M06-SX run on CdZn₃S₂Se₂ (Cm) (remark: doubtful: it includes the strain energy of another functional's geometry) finished: energy of mixing from Cd2SSe and Zn2SSe in the Cm structure = 9.340 meV/atom